Simulation summary

## trigonal Y₂Ni₁₂P₇ (P3̄)
DFT (r2SCAN) results
distance to the convex hull: 7 meV/atom
E_coh per atom: 4.98 eV atom⁻¹
electronic DOS g(E_F): 0.51 per eV per atom
γ_band: 25.2 mJ/(mol K²)
density: 7.08 g/cm^3